First-principles data

Calculations on the point defect P_Se (next to 2 Hf and 1 V) in V₂ZrHf₂Se₁₀ (space group C2/m, no. 12) (5% P) with r²SCAN+D3(BJ) yield an a-axis length of 13.65 Å, a unit-cell parameter b of 3.639 Å, a lattice parameter c of 13.92 Å, an average bond length at the dopant site (3 nearest neighbors) of 2.476 Å and a ΔV/V (per-atom volumes) of -1.137 %.